Simulation summary

Calculations on ScPO₄(110) with a RbErS₂(10-14) overlayer with r2SCAN+rVV10 yield a work of separation of 0.39 J/m², a shortest distance across of 2.49 Å and an interface dipole of -0.81 eV.
Calculations on LaP(100) with a NaBr(100) overlayer, coincidence cell 2 with r2SCAN+rVV10 yield a work of separation of 0.504 J/m², a shortest distance across of 2.88 Å and an interface dipole of -0.280 eV.
With r2SCAN+rVV10, we obtain for the AlN(10−10) (wurtzite type)/Zn(0001) interface (remark: this method failed its lab check) a work of separation of 1.34 J/m², a work of adhesion (at most twice the metal's surface energy) of 1.15 J/m² and a contact angle of 0 degrees.
Calculations on the TiN(110) (rock salt type)/Cu(111) interface with r2SCAN+rVV10 yield a work of separation of 2.67 J/m², a work of adhesion (at most twice the metal's surface energy) of 2.67 J/m², a contact angle of 64 degrees and a spacing of 2.13 Å.
Calculations on TaN(10-10) (P-6m2) with a Nb(100) overlayer with r2SCAN+rVV10 yield a work of separation of 3.84 J/m², a shortest distance across of 2.08 Å and a contact potential of -1.69 eV.
Calculations on Aea2 Si2CN4(100) on Fm-3m NaBr(110) with r2SCAN+rVV10 yield a work of separation of 0.456 J/m², a shortest distance across of 2.37 Å and an interface dipole of 0.837 eV.
With r2SCAN+rVV10, we obtain for TaC(100) with a WB(001) overlayer a work of separation of 4.20 J/m², a shortest distance across of 2.18 Å and a contact potential of 1.00 eV.
With r2SCAN+rVV10, we obtain for Cmcm YBO3(100) on Fm-3m GeTe(100) a work of separation of 0.845 J/m², a shortest distance across of 1.96 Å and an interface dipole of -1.26 eV.